{"formula": "rhombohedral YOF", "case": "element: F", "xc": "an NMR calculation (GIPAW in PBEsol, calibrated on measured shifts)", "mean shift of ¹⁹F [ppm]": -93}